r2SCAN+U+rVV10 run on Pb2Mn3O8 (space group No. 12) finished: average volume per atom = 13 A^3/atom
r²SCAN run on RbLaZnTe3 (space group No. 63), substitutional Li on the Zn site finished: RT width of the acceptor PL band = 0.43 eV
r²SCAN run on Gd3AgSnS7 (space group No. 173) finished: saturation magnetisation μ_0M_s = 0.31 T
r2SCAN+rVV10 with HSE06 band edges run on triclinic HfZrO4(110) [baddeleyite (110)] on a Ca4As2O(101) substrate finished: hole barrier from HfZrO4 into Ca4As2O = -3.20 eV, electron barrier from Ca4As2O into HfZrO4 = 0.308 eV
r²SCAN run on Hf2VFe5B2 (space group No. 127) finished: modulus of hydrostatic compression = 245 GPa
HSE06 run on Mg6RuO8 (space group Fm-3m) finished: theoretical E_gap = 2.0 eV
r2SCAN with HSE06 band edges run on B (space group Pnnm), interstitial Li finished: transition level ε(+/0) measured from the VBM = 2.17 eV, donor ionization energy (+/0) = 0.04 eV
r²SCAN run on Ti3Ni2Ga3 (space group No. 189) finished: ωp = 2.95 eV, rms Fermi velocity ⟨v_F²⟩^(1/2) = 2.80 ×10⁵ m/s, ρλ = 16.9 ×10⁻¹⁶ Ω m², minimum plasma energy ħω_p = 2.17 eV, ħω_p (max) = 4.08 eV, ρλ product along the best axis = 9.95 ×10⁻¹⁶ Ω m²
MACE-MPA-0 (machine-learned potential) run on MgVN2 (space group No. 166) finished: lowest zone-centre optic mode frequency (negative when imaginary) = -54.33 cm^-1
the study of doping limits (r2SCAN, against HSE06's band edges) run on Mg2ZnO3 (space group No. 164) finished: n-type pinning energy below the CBM = 1.02 eV, p-type pinning level E_pin − E_VBM = 0.54 eV
r²SCAN run on Y2Co3Ni (space group R-3m) finished: smallest cobalt–cobalt separation d_min = 2.47 Å, shortest Co–Ni bond length = 2.63 Å, shortest Y–Ni bond length = 2.92 Å
HSE06 run on BaThBr6 (space group Pmma) finished: theoretical E_gap = 4.0 eV
r²SCAN run on Ruddlesden-Popper Ba2ZrO4 (space group I4/mmm) finished: bulk-to-shear modulus ratio = 1.96, longitudinal elastic wave velocity (vl) = 5.70 km/s, transverse elastic wave velocity vt = 3.14 km/s, Debye sound velocity vD = 3.50 km/s, Debye characteristic temperature = 406 K, minimum phonon thermal conductivity = 1.0 W/m·K
r2SCAN+U and HSE06 run on BaV(BO3)2 (space group R-3) finished: strongest infrared line wavenumber = 1220 cm^-1, intensity of the strongest IR band = 8802 km/mol, total infrared intensity = 14707 km/mol, highest LO frequency of the IR-active modes = 1418 cm^-1
r²SCAN run on Ti(SO4)2 (space group No. 146) finished: number of electrons in occupied 3d states per Ti atom = 2.0, Ti 3d-band center vs. VBM (occupied states) = -4.21 eV, number of electrons in occupied 3p states per S atom = 1.2, S 3p-band center vs. VBM (occupied states) = -6.13 eV, number of electrons in occupied 2p states per O atom = 4.8, O 2p-band center vs. VBM (occupied states) = -2.96 eV
HSEsol run on HCl (space group No. 62), under an applied pressure of 3 GPa finished: theoretical E_gap = 7.3 eV
r2SCAN+rVV10 run on CeAgIBr4 (space group No. 12) finished: Vzz at the Ag nucleus = 2.34 ×10²¹ V/m², ηQ(Ag) = 0.80, Vzz at the Ce nucleus = -8.36 ×10²¹ V/m², ηQ(Ce) = 0.82, Vzz at the I nucleus = -18.9 ×10²¹ V/m², ηQ(I) = 0.21
r²SCAN run on Ba2Pd6PtSb (space group No. 12) finished: interband imaginary permittivity ε″ at 3 eV = 11, interband imaginary permittivity ε″ at 5 eV = 4.1
r2SCAN+rVV10 run on Ga2AlTe3 (space group No. 12) finished: rms displacement of Te along the a axis at 298 K = 0.135 Å, rms displacement of Te along the b axis at 298 K = 0.111 Å, rms displacement of Te along c at 298 K = 0.126 Å
r2SCAN+rVV10 run on RbCuRuCl6 (space group C2) finished: hole band mass in a direction inclined at 2° to [100] = 3.7 m_e, hole effective mass along [010] = 12 m_e, mh* (2° from c*) = 41 m_e
r²SCAN run on wolframite InTaO4 (space group P2/c), at 300 K finished: cubic-to-harmonic force ratio in percent at classical thermal displacements = 14, four-phonon percentage of the total scattering rate of heat-carrying phonons = 4, coherences' conductivity κC as a percentage of total lattice thermal conductivity = 3
r2SCAN+U run on Na2SrUBr8 (space group No. 10) finished: shortest U–Br bond length = 2.78 Å, shortest Na–Br bond length = 2.84 Å, shortest Sr–Br bond length = 2.93 Å
r2SCAN+rVV10 run on Rb2MnSiTe4 (space group No. 121) finished: effective mass of electrons in the (001) plane = 0.47 m_e, me* along c = 0.51 m_e
SCAN+rVV10 run on ZrNiSn (space group No. 63) finished: E_f = -0.5 eV per atom
r²SCAN run on LaMo2B6 (space group Immm) finished: bulk modulus B = 236 GPa
r²SCAN run on SrPbGeSe4 (space group No. 40), under +3.6% shear between [100] and [010] finished: theoretical E_gap = 1.8 eV
r²SCAN run on NbCoIrAl (space group No. 216) finished: magnetization M = 0.5 Bohr magnetons per atom
r²SCAN run on CrPt (space group No. 51), ε_biax = -1% in the (001) plane finished: magnetization M = 0.0 Bohr magnetons per atom
r2SCAN+rVV10 run on XeF4(10-2)/CuGaSe2(110) junction finished: work of separation per unit area = 1.15 J/m^2, closest atomic contact across the interface = 1.77 Å, interface dipole potential = 2.39 eV
r2SCAN+rVV10 run on TaHPo2 (space group No. 160) finished: conduction-band effective mass = 0.48 m_e
r2SCAN with HSE06 band edges run on polar orthorhombic HfO2 (space group No. 29), substitutional Na on the Hf site (remark: further charges may be stable) finished: zero-phonon line for electron capture in charge state -2 = 4.60 eV, Franck–Condon shift for electron capture at charge -2 = 1.33 eV, avg. phonon energy (e⁻ capture at q = -2) = 53 meV, lower bound on the Huang–Rhys factor S for electron capture in charge state -2 = 25.0, classical barrier height Eb for radiationless electron capture at defect charge -2 = 2.02 eV, peak emission energy Eem for electron capture at charge -2 (if radiative) = 3.28 eV
r2SCAN with HSE06 band edges run on BaAl(BO3)F2 (space group No. 190), substitutional vanadium on the Al site finished: number of unpaired electrons per defect of charge +2 = 0.00, number of unpaired electrons per defect of charge +1 = 1, number of unpaired electrons per defect of charge 0 = 2, number of unpaired electrons per defect of charge -1 = 3, number of unpaired electrons per defect of charge -2 = 4